Simulation summary

At the r2SCAN meta-GGA level, WCo2Ir in Cmcm (remark: metallic, and in good metals electrons carry most of the heat) shows a B/G of 1.96, a longitudinal elastic wave velocity (vl) of 5.41 km/s, a transverse wave speed cT of 2.98 km/s, a mean sound velocity vm of 3.32 km/s, a θD of 425 K and a theoretical minimum κL of 1.2 W/m-K.
At the r2SCAN+rVV10 level, UOBr2 in Cm shows a site-projected magnetic moment of U of 1.67 μB and a site-projected magnetic moment of O of -0.04 μB.